PET-MAD-S 1.6 (machine-learned potential) gives Cs2SrSn2Se4 (space group C2/m) an incompressibility of 20 GPa.

r2SCAN predicts that Al3Sn2F17 (space group C2/c) has an incompressibility of 48 GPa.

r2SCAN predicts that Ba3Sr2Ca4Mg3Si6O24 (space group P3) has an incompressibility of 112 GPa.

r2SCAN predicts that stage-1 EuC6 has an incompressibility of 160 GPa.

r2SCAN predicts that Cs2Cr2Te3 (space group P-1) has an incompressibility of 12 GPa.

PET-OMat-S (machine-learned potential) gives Sc6Ni3PtCu6 (space group P-6) an incompressibility of 98 GPa.

r2SCAN+rVV10 predicts that Au2SnF8 (space group P-1) has an incompressibility of 35 GPa.

PBEsol gives RbK2Nb3O9 (space group P3m1) an incompressibility of 122 GPa.

PBEsol gives SrPdAs2O6 (space group R3m) an incompressibility of 67 GPa.

r2SCAN gives La3Ga3Al2SnO14 (space group P321) an incompressibility of 139 GPa.

r2SCAN+rVV10 predicts that Ba2YAlS5 (space group Cmc21) has an incompressibility of 47 GPa.

r2SCAN+rVV10 gives BiInSe2 (space group R-3m) an incompressibility of 40 GPa.